Fe2O6Sr3 in R-3c by r2SCAN+U => absolute value of the nuclear quadrupole coupling constant of oxygen 1.67 MHz, highest NQR transition frequency for O 0.455 MHz